Formula  Space group  Case  Functional  Remark  Result
MgCd2S3  #44  -  strained cells' levels (r2SCAN, without spin-orbit coupling)  -  electron deformation potential 3.4 eV
wurtzite ZnO  P63mc  F on O's site next to N on O's site  HSE  -  metastable (+2/+3) charge transition level above the VBM 0.15 eV; metastable (+2/+3) charge transition level below the CBM 2.38 eV
C19H10O3  #2  -  r2SCAN+SOC  -  valence-band spin splitting Δv 0.00 meV; α (VB spin splitting) 0.00 eV Å; conduction-band spin splitting 0.00 meV; spin-splitting parameter α of the conduction band 0.00 eV Å
CrRh4  #87  +1% uniaxial strain along [100]  r²SCAN  -  calculated band gap 0.00 eV
LaIr2Sn2  #129  -  r²SCAN  -  N_5d(EF) of La in states/(eV·La atom) 0.68; N_4f(EF) of La in states/(eV·La atom) 0.080; N_5d(EF) of Ir in states/(eV·Ir atom) 0.45; N_5s(EF) of Sn in states/(eV·Sn atom) 0.039; N_5p(EF) of Sn in states/(eV·Sn atom) 0.36
Ba2LuTaO6  #225  -  HSE06+BSE  doubtful  binding energy of the lowest Q = 0 exciton 0.531 eV; n at 589 nm including e–h interaction 2.202
Mn5SiO12  #65  (100) face  r2SCAN+U  -  E_surf 1.31 J/m2
Rb3ClBr2  #164  -  SOGGA11-X  -  calculated band gap 6.78 eV
Cs2KYAs2  #72  -  r2SCAN+rVV10  -  electric field gradient (EFG) Vzz at cesium nuclei -5.08 ×10²¹ V/m²; EFG asymmetry parameter η at the Cs site 0.57; magnitude of CQ(Cs) 0.421 MHz; position of the highest-frequency peak in the cesium NQR spectrum 0.087 MHz; electric field gradient (EFG) Vzz at potassium nuclei -3.02 ×10²¹ V/m²; EFG asymmetry parameter η at the K site 0.42
Pa2SeCl8  #12  -  HSE  -  calculated smallest direct band-gap energy Eg,dir 2.71 eV; calculated energy gap including spin-orbit interaction 2.39 eV; calculated Eg^dir (with SOC) 2.43 eV
NaPaTiO5  #15  -  r²SCAN  -  electric field gradient (EFG) Vzz at sodium nuclei -1.85 ×10²¹ V/m²; EFG asymmetry parameter η at the Na site 0.48; magnitude of CQ(Na) 4.65 MHz; position of the highest-frequency peak in the sodium NQR spectrum 2.41 MHz; electric field gradient (EFG) Vzz at protactinium nuclei -14.9 ×10²¹ V/m²; EFG asymmetry parameter η at the Pa site 0.92
K2Pr4O2Cl9  P21/m  -  HSE  4f levels left out  calculated band gap 1.03 eV
YCrI6  #5  -  r2SCAN+U+rVV10  -  in-plane electron effective mass 3.3 mₑ; density of states effective mass for electrons 2.4 mₑ; effective density of states in the conduction band at 300 K 9.6e+19 per cm³; energy offset of the next same-spin conduction band 0.09 eV; ΔE from CBM to opposite-spin CBM 1.60 eV; effective mass (holes) 1.5 mₑ
SrMg2Sb2O8  #148  -  HSE  -  volume 13.6 Å^3/atom
ordered SiSe1.5S0.5  #8  -  r2SCAN+rVV10  -  volume 27.2 Å^3/atom
Ga2TeSe4  #87  v(Se) center  r2SCAN+rVV10 with HSE06 band edges  -  ZPL position for electron capture by a center of charge 0 1.63 eV; relaxation energy for electron capture in charge state 0 1.23 eV
NaGaTaN3  #186  -  r²SCAN  -  ρ_calc 7.37 g/cm^3; signed distance to the hull of all other phases (positive above) 72 meV per atom; atomisation energy per atom 5.26 eV atom⁻¹
TaMoCo8Al2  P3m1  -  PBEsol+DMFT  -  largest local d moment surviving at long times in the paramagnet 0.387 μB; maximum short-time (τ = 0) d-shell moment 1.789 μB; quasiparticle mass enhancement 1.487
Ir2Cu2Ni  R-3m  on the lattice of Ir2Cu2Pd  PET-OMat-S (machine-learned potential)  -  lowest optical phonon frequency at Γ (imaginary shown as negative) 56.00 cm⁻¹
K3Bi3NpSe8  #166  -  r2SCAN+rVV10  -  maximum sphere-projected spin moment 3.07 μB
Dy2ZrS5  #62  (100) face, top layer half a plane of Zr2S2, then 2 S, from the bulk band edges  HSE  4f levels left out  surface electron affinity 3.85 eV
RbSrAsS4  #11  -  r2SCAN+rVV10  -  formation energy -1.22 eV atom⁻¹
La6Sc4Ga3Al2BO24  #82  -  HSE  -  net magnetization 0.00 μB/atom
Ca3AgAu2In3  #189  -  r²SCAN  -  elastic constant C11 94.1 GPa; elastic constant C12 42.0 GPa; elastic constant C13 51.1 GPa; elastic constant C33 63.4 GPa; elastic constant C44 34.1 GPa